Simulation summary

## WMoC (space group I41md, #109)
DFT (PBEsol) results
elastic constant C33: 516.5 GPa
elastic constant C44: 161.7 GPa
Drude plasma energy (mean over directions): 4.839 eV
Drude plasma energy (in the basal plane): 4.952 eV
Drude plasma energy (along c): 4.604 eV
resistivity times mean free path, ρλ (mean over directions): 11.37 10⁻¹⁶ Ω m²

## ScInGaN3 (space group P3m1)
DFT (PBEsol) results
bulk modulus: 204 GPa

## LiPdH3 (space group Pm-3m, #221)
DFT (r2SCAN) results
volume: 8.4 Å³ per atom

## Cr4Rh3Ge (space group P4/mmm)
DFT (PBE) results
energy of formation: -0.15 eV per atom

## CrB2O3F2 (space group C2/m, #12)
r2SCAN+rVV10 results
largest atomic moment: 3.20 μB
magnetisation: 0.00 T
lead of parallel spins over the best other order: -3 meV per magnetic atom

## NaLi4AuO4 (space group C2/m, #12)
DD-r2SCANH with spin-orbit coupling results
excess of the least direct gap over the band gap by DD-r2SCANH: 0.00 eV

## LiZnN (space group F-43m)
PET-MAD-S 1.6 (machine-learned potential) results
lowest optical phonon at the zone centre (negative if imaginary): 342.6 cm⁻¹
mean lattice thermal conductivity at 300 K: 16.01 W/(m K)
mean lattice thermal conductivity at 300 K with a single isotope of each element: 19.01 W/(m K)

## ordered Si0.5Sn0.5 (space group P-6m2, #187)
PBE+D3(BJ) results
energy of formation: 0.15 eV per atom